DFT results

formula	space group	case	method	result
Cs2Np2ZrSe6	C2/m	237Np Mössbauer spectrum	r2SCAN+rVV10	Np IS vs. NpAl2 20 mm/s
NpFe	Fd-3m, no. 227	237Np Mössbauer spectrum	r2SCAN meta-GGA	Np IS vs. NpAl2 -28 mm/s; Np Mössbauer quadrupole coupling constant e²qQ 0.00 mm/s